- Sr2ZnSnO5 (Cmc21): r²SCAN highest polar longitudinal optical phonon frequency 606 cm-1
- trigonal lithium barium phosphate (P31c): r²SCAN highest polar longitudinal optical phonon frequency 1112 cm-1